Calculated properties

## Ta3NbC [P-1], neutral vacant Ta site (VTa) (site 1 of 3), supercell of 30 atoms
HSE06 results
density of states within about 0.4 eV of the Fermi level: 0.528 states/eV per atom

## TiNb2N3 [P-6m2], H at the N position (HN) (site 2 of 3), 16.7% H substitution
LAK results
density of states within about 0.4 eV of the Fermi level: 0.357 states/eV per atom

## La4AgZn2Al [C2/m]
r²SCAN+SOC results
density of states within about 0.4 eV of the Fermi level: 0.889 states/eV per atom

## HfScAu8Zn2 [P-1]
r2SCAN results
density of states within about 0.4 eV of the Fermi level: 0.327 states/eV per atom
highest zone-centre vibration of the computed cell: 230.2 cm⁻¹
energy of mixing from HfAu4Zn and ScAu4Zn in the C2/m structure: -3.139 meV/atom

## Pt2Pd9Cu [P4/mmm]
PBEsol results
density of states within about 0.4 eV of the Fermi level: 1.506 states/eV per atom

## Zr3Ta2Ti3Si8 [Pm], neutral Ti vacancy (site 3 of 3), 32-atom cell
HSE03 results
density of states within about 0.4 eV of the Fermi level: 0.361 states/eV per atom

## Sc4Ag2ZnGa [R-3m]
r²SCAN+SOC results
density of states within about 0.4 eV of the Fermi level: 0.779 states/eV per atom

## AgNi2VS4 [P-42m]
r2SCAN results
density of states within about 0.4 eV of the Fermi level: 0.464 states/eV per atom
spin polarisation near the Fermi level: -82.54 %
largest spin moment on one atom: 0.753 μB

## Pt9Al2In [P-3m1]
PBEsol results
density of states within about 0.4 eV of the Fermi level: 0.615 states/eV per atom
shear modulus (Hill average): 91.21 GPa
Young's modulus (Hill average): 243.4 GPa
elastic constant C11: 378.5 GPa
elastic constant C12: 183.2 GPa
elastic constant C13: 170.8 GPa

## NaAuGe [Imm2]
HSE06 results
density of states within about 0.4 eV of the Fermi level: 0.236 states/eV per atom

## Nb2Mn3Pt [P6_3/mmc]
HSE06 results
density of states within about 0.4 eV of the Fermi level: 0.562 states/eV per atom

## cubic rhenium trioxide
PBEsol results
density of states within about 0.4 eV of the Fermi level: 0.223 states/eV per atom
shear modulus (Hill average): 130.8 GPa
Young's modulus (Hill average): 335.9 GPa
Poisson's ratio (Hill average): 0.284
longitudinal speed of sound in a polycrystal: 7.717 km/s
transverse speed of sound in a polycrystal: 4.241 km/s
observed: shear modulus = 110.4 GPa (cubic, 300 K, Hill average from single-crystal elastic constants, ultrasonic pulse), Poisson's ratio = 0.212 (cubic, 300 K, Hill average from single-crystal elastic constants, ultrasonic pulse)